DFT results

Task: estimate the r²SCAN+rVV10 result for cubic europium(II) chloride.
Answer: unit cell volume (12 atoms) 327.6 Å³ and volume per atom 27.30 Å³

Q: What does r²SCAN+SOC give for SrCaInN (Cmcm)?
A: The cell volume V is 390.0 Å³ and the number of formula units Z is 4.

Task: estimate the SevenNet-l3i5 (machine-learned potential) result for BaZnOSe (Pm).
Answer: conventional cell volume (16 atoms) 372.8 Å³ and volume per atom 23.30 Å³

Task: estimate the r²SCAN result for cesium zinc trifluoride (P6_3/mmc).
Answer: unit cell volume (10 atoms) 179.5 Å³ and volume per atom 17.95 Å³

Task: estimate the WC result for CaMg2S3 (C2/m).
Answer: unit cell volume 463.0 Å³, number of atoms in the cell 24 and volume per atom 19.29 Å³

Task: estimate the GFN1-xTB (tight binding) result for InGa2BAsP3 (Cm).
Answer: volume of the unit cell 330.8 Å³ and number of formula units Z 2

Task: estimate the r²SCAN result for BaNiGe2 (Cmcm).
Answer: unit cell volume (16 atoms) 348.2 Å³

Q: What does r²SCAN+rVV10 give for Co3RhTe4Br4 (R3m)?
A: The volume of the unit cell (hexagonal axes) is 859.9 Å³ and the number of atoms in the cell is 36.

Task: estimate the HSE12s result for HfTiSn2C4 (P3m1).
Answer: volume of the unit cell 120.4 Å³, number of atoms in the cell 8 and volume per atom 15.06 Å³

Task: estimate the r²SCAN+rVV10 result for In5AsP4 (I-4).
Answer: unit cell volume 519.6 Å³ and number of atoms in the cell 20

Q: What does r²SCAN give for RbCuTiSe2S (Cmcm)?
A: The unit cell volume is 546.7 Å³, the number of atoms in the cell is 24 and the volume per atom is 22.78 Å³.

Task: estimate the HSEsol result for Y4Pd2ZnGa (R-3m).
Answer: volume of the unit cell (hexagonal axes) 519.2 Å³ and number of atoms in the cell 24

Q: What does r²SCAN give for SrSnS3 (Cmcm)?
A: The cell volume is 462.3 Å³ and the number of atoms in the cell is 20.

Q: What does rev-vdW-DF2 give for germanium ditelluride (Fdd2)?
A: The volume of the conventional unit cell (Z = 24) is 2663 Å³ and the volume per atom is 36.99 Å³.

Q: What does PET-OMat-S (machine-learned potential) give for Ta2VC3 (Immm)?
A: The cell volume is 127.3 Å³ and the number of formula units Z is 2.

Q: What does r²SCAN give for AuBiAs (P2_13)?
A: The volume of the conventional unit cell (Z = 4) is 288.8 Å³ and the volume per atom is 24.07 Å³.

Q: What does r²SCAN give for BaSi2P2 (P42mc)?
A: The unit-cell volume (Z = 4) is 470.6 Å³.

Task: estimate the r²SCAN result for Rb2HgGeSe4 (I-4).
Answer: volume of the conventional unit cell 520.7 Å³ and number of atoms in the cell 16

Q: What does r²SCAN give for KScCl2F2 (P4/mmm)?
A: The volume of the conventional unit cell is 135.1 Å³, the number of formula units Z is 1 and the volume per atom is 22.51 Å³.

Q: What does r²SCAN give for Nb2V3Mo (R-3m)?
A: The unit cell volume (hexagonal axes, Z = 3) is 280.8 Å³.

Task: estimate the MS2 result for Pb3Sn2Se5 (I4/mmm).
Answer: unit cell volume (20 atoms) 555.2 Å³

Task: estimate the r²SCAN+rVV10 result for GeHfO4 (P-6m2).
Answer: conventional cell volume (12 atoms) 300.9 Å³

Task: estimate the GGA-PBEsol result for CsYCdBr6 (P312).
Answer: unit cell volume (9 atoms) 356.1 Å³ and volume per atom 39.56 Å³

Task: estimate the r²SCAN+rVV10 result for Bi2AsTe (R-3m).
Answer: unit cell volume (hexagonal axes) 357.1 Å³, number of formula units Z 3 and volume per atom 29.76 Å³